First-principles data

According to r²SCAN+rVV10, BiTlLiK [R3m, #160] has a distance to the next valence band of 0.66 eV. According to r²SCAN+rVV10, the Cmcm YGe(001)/I-42d MgGeP$_{2}$(110) interface has a shortest distance across of 2.53 Å and an interface dipole of -1.47 eV. According to DD-RSH-CAM, the nitrogen self-interstitial (N$_\text{i}$) in Hf$_{3}$O$_{3}$N$_{2}$ [Cmcm, #63] (remark: further charges may be stable) has a transition level above valence band (+3/+1) of 1.63 eV, a transition level below conduction band (+3/+1) of 3.79 eV, a transition level above valence band (+1/0) of 2.12 eV, a transition level below conduction band (+1/0) of 3.30 eV, a transition level above valence band (0/-1) of 2.58 eV and a transition level below conduction band (0/-1) of 2.83 eV. According to r²SCAN with spin–orbit coupling, holes in C$_{6}$H$_{4}$BrCu$_{2}$N$_{5}$ [Cc, #9] (remark: The undoped crystal's own electrons and holes change the coefficient by 10 μV/K or more up to 10¹⁸ per cm³ at 900 K, and the second set's often at heavier doping and lower temperature too. Those values hang on the gap, and on giving electrons and holes the same relaxation time. r2SCAN usually makes a gap too narrow) has a Seebeck coefficient at 900 K (doping 1e+18 per cm³) of 484 μV/K, a Seebeck coefficient at 900 K (doping 1e+19 per cm³) of 590 μV/K, a Seebeck coefficient at 900 K (doping 1e+20 per cm³) of 398 μV/K and a Seebeck coefficient at 900 K (doping 1e+21 per cm³) of 204 μV/K.